Calculated properties

The Ga 2p core level of ZnInGaO4 in Cmcm (reference: gallium, in space group 64) was studied in r2SCAN, where its E_B measured from E_VBM equals 1115.68 eV, its shift in binding energy equals -0.72 eV, its initial-state CLS equals -2.76 eV and its BE shift due to core-hole screening equals 2.03 eV. Within r2SCAN, the XPS Se 3d signal of verbeekite (palladium diselenide) (reference: 2H-NbSe2, in space group 194) is found to have an E_B measured from E_VBM of 54.08 eV, a shift in binding energy of 0.98 eV, an initial-state CLS of 1.07 eV and a BE shift due to core-hole screening of -0.09 eV.